{"formula": "CsKPdTe2", "sg": "Imm2, no. 44", "xc": "r2SCAN+rVV10", "ΔEf [eV per atom]": -0.93}
{"formula": "MgZn2Ge3As6", "sg": "C2, no. 5", "xc": "HSE06", "ΔEf [eV per atom]": -0.23}